First-principles data

compound & space group & method & result \\
\hline
Ti2FeIr2PdAl2 & P-4m2 & MACE-MPA-0 (machine-learned potential) & unit cell volume 113.1 Å³; number of formula units Z 1 \\
Mg2AuAlTe4 & I-42m & GGA-PBEsol & unit cell volume 501.3 Å³; number of atoms in the cell 16 \\
Cd$_4$Cu$_4$As$_3$P & No. 107 & HISS & unit cell volume 418.6 Å³; number of atoms in the cell 24; volume per atom 17.44 Å³ \\
Ba$_2$CoAuN & No. 123 & LDA & unit cell volume (5 atoms) 107.3 Å³ \\
In$_2$BiSbSe$_4$ & No. 10 & LDA & unit cell volume (Z = 1) 208.4 Å³ \\
BaNb2O6 & Pmma & r²SCAN & unit cell volume 253.9 Å³; number of formula units Z 2; volume per atom 14.10 Å³ \\
La$_3$Y$_5$ScGa$_6$ & No. 22 & GGA-PBEsol & unit cell volume (60 atoms) 1549 Å³ \\
Lu$_2$Ge$_2$O$_7$ & No. 43 & r2SCANh & unit cell volume (Z = 8) 1173 Å³ \\
galena (PbS) & Fm-3m & SCAN & unit cell volume (8 atoms) 210.8 Å³ \\
Cu$_2$ZnSnTe$_3$Se & No. 1 & HSE & unit cell volume (Z = 1) 220.4 Å³ \\
YAgAsBr & No. 164 & r2SCAN+rVV10 & unit cell volume 202.9 Å³; number of atoms in the cell 8; volume per atom 25.36 Å³ \\
BaAuGaSn2 & I4mm & r2SCAN+SOC & unit cell volume (Z = 2) 261.3 Å³ \\